BaSr12 (I4/m, no. 87) / DFT (r2SCAN) / Ba magnetic moment: 0.03 Bohr magnetons
CuClF10 (P21/c, no. 14) / r²SCAN+rVV10 / linear pressure coefficient of Eg: -13.6 meV/GPa / calculated band-gap deformation potential dE_g/d ln V: 0.21 eV / calculated logarithmic volume derivative of the minimum direct bandgap: -0.38 eV / bulk modulus B: 15.8 GPa
LiSeAsS (Pm, no. 6) / rev-vdW-DF2 / lowest zone-center optical phonon frequency (negative if imaginary): 101.9 cm^-1
kesterite Cu2ZnGeTe4, Ge-site Al / hybrid DFT (HSE06) / acceptor ionization energy (0/1-): 0.02 eV / trap depth Ec − Et (0/1-): 0.53 eV
K2SrSnTe4 (I-42m, no. 121) / r²SCAN+rVV10 shifted to the HSE06 gap / calculated absorption threshold measured from the band-gap energy: 0.68 eV / direct-transition absorption onset at α = 10 × 10⁴ cm⁻¹: 2.58 eV / optical absorption coefficient for vertical transitions at a wavelength of 589 nm: 0.29 per μm / ideal PCE at 0.5 μm absorber thickness (direct transitions only): 12.6 %
CeCoGa (C2/m, no. 12) / DFT (r2SCAN) / bulk modulus: 91 GPa
Hf3IrAl3Ge2 (P-62m, no. 189) / DFT (r2SCAN) / saturation magnetization: 0.054 T / spin polarization at the Fermi level: 6 %
Ba6Bi2IBr3 (C2/m, no. 12) / r²SCAN+rVV10 / density of states at the Fermi energy including spin-orbit interaction: 0.40 per eV per atom
Sb3GaS4Te2 (Cm, no. 8), cell parameters taken from In3GaS4Te2 / DFT (r2SCAN) / average nearest-neighbor distance: 2.479 angstrom / average of the 4 shortest interatomic distances from the Sb site: 2.790 angstrom
Mg2PoTe (I-42d) / HSE06+D3 / magnetization M: 0.00 Bohr magnetons per atom
(31-1) Th2HfO6 surface (P21/c, no. 14) / DFT (r2SCAN) / surface energy γ: 0.92 J/m2
thorium(IV) nitride (R-3m, no. 166), holes in the valence band / HSE06 + SOC / S (300 K, doping 1e+18 cm⁻³): 626 uV/K / S (300 K, doping 1e+19 cm⁻³): 428 uV/K / S (300 K, doping 1e+20 cm⁻³): 230 uV/K / S (300 K, doping 1e+21 cm⁻³): 54 uV/K
CuAu6Ge (I4/mmm, no. 139) / DFT (r2SCAN) / Cu 3d projected DOS at the Fermi level (states/eV per Cu atom): 0.092 / Au 5d projected DOS at the Fermi level (states/eV per Au atom): 0.090 / Ge 4s projected DOS at the Fermi level (states/eV per Ge atom): 0.11 / Ge 4p projected DOS at the Fermi level (states/eV per Ge atom): 0.47
Sr2CaSnO (P4/mmm) / r²SCAN+rVV10 / number of 5s electrons per tin atom in filled states: 1.7 / occupied Sn 5s band center relative to the Fermi level: -7.06 eV / number of 5p electrons per tin atom in filled states: 4.5 / occupied Sn 5p band center relative to the Fermi level: -1.65 eV / number of 2p electrons per oxygen atom in filled states: 5.4 / occupied O 2p band center relative to the Fermi level: -4.74 eV
NdBi(PO4)2 (I-4m2, no. 119) / DFT (r2SCAN) (remark: 4f levels left out) / calculated Eg: 5.34 eV
La4YPd15 (P4/mmm) / DFT (r2SCAN) / atomic volume: 18.3 Å³/atom
PtSi on a Si (001) substrate / r²SCAN with HSE06 band edges / n-SBH: 0.830 eV / p-SBH: 0.289 eV [measured: PtSi on Si: Schottky barrier for electrons 0.89 eV (300 K, n-type), Schottky barrier for holes 0.23 eV (p-type)]
Ca4ZnTa3N8 (R-3m, no. 166) / DFT (r2SCAN) / Ta NQCC (absolute value): 1093 MHz / maximum tantalum nuclear quadrupole resonance (NQR) frequency: 234 MHz
Na2Mn2O3 (P43212, no. 96) / r²SCAN+U / Mn NQCC (absolute value): 49.5 MHz / maximum manganese nuclear quadrupole resonance (NQR) frequency: 13.6 MHz
La2NiCoO6 (R-3, no. 148) / r²SCAN+U / saturation magnetization: 0.31 T
Pt6InSb (P4/mmm, no. 123) / hybrid DFT (HSE06) / calculated band gap with SOC: 0.00 eV
junction between In0.1875Al0.8125P and GaAs0.4375P0.5625 on a (110) GaAs0.6875P0.3125 substrate / HSE06 + SOC / CBO (GaAs0.4375P0.5625 − In0.1875Al0.8125P): 0.381 eV / VBO (In0.1875Al0.8125P − GaAs0.4375P0.5625): -0.698 eV / calculated energy gap of In0.1875Al0.8125P: 2.218 eV / calculated energy gap of GaAs0.4375P0.5625: 1.902 eV
MgTi2Co2Ir2Al (P-4m2) / DFT (r2SCAN) / elastic modulus c11: 322 GPa / elastic modulus c12: 89.7 GPa / elastic modulus c13: 144 GPa / elastic modulus c33: 262 GPa / elastic modulus c44: 118 GPa / elastic modulus c66: 59.7 GPa
yttrium zirconate (Fd-3m, no. 227) / DFT (r2SCAN) / electron–LO-phonon coupling constant αe: 2.58 / e⁻ polaron binding energy: 187 meV / polaron mass for electrons: 1.3 m_0 / mean longitudinal optical phonon energy: 70 meV
Co2Ti3W(PO4)6 (R3) / r²SCAN+U / magnetization M: 0.06 Bohr magnetons per atom
BaAu2SnS4 (I222, no. 23) / r²SCAN+rVV10 / elastic shear modulus: 12 GPa / Young's modulus (Y): 32 GPa
Sc2ZrN3 (P-3m1) / DFT (r2SCAN) / formation energy: -2.13 eV per atom
Sc2PtAu (Amm2, no. 38) / DFT (r2SCAN) / DOS(EF): 0.58 per eV per atom
Ca2CrRhO6 (P21/c) / r²SCAN+U / free-carrier plasma frequency: 1.42 eV / vF,rms: 1.48 ×10⁵ m/s / ρ·λ: 40.8 ×10⁻¹⁶ Ω m² / lowest Drude plasma frequency: 1.28 eV / largest intraband plasma frequency: 1.53 eV / ρ0λ along the best axis: 36.6 ×10⁻¹⁶ Ω m²
ScRuZn5 (P4/mmm, no. 123), (001)-plane biaxial strain: -1.2% / hybrid DFT (HSE06) / calculated Eg: 0.00 eV
InGaN2 (P-4m2, no. 115), external pressure of 10 GPa / PET-OMat-S (machine-learned potential) / atomic volume: 13.0 Å³/atom
(01-14) Ti9O2N4 surface (P-3c1, no. 165) / DFT (r2SCAN) / work function: 3.04 eV